crystal  symmetry  theory  result
Ca2MgMo3O8  #12  r2SCAN+U  ρ_calc 4.68 g/cm³; formation energy with respect to competing phases 53 meV/atom
Al4CO3S  #36  r²SCAN  ρ_calc 2.74 g/cm³; formation energy with respect to competing phases 19 meV/atom; atomisation energy per atom 5.86 eV atom⁻¹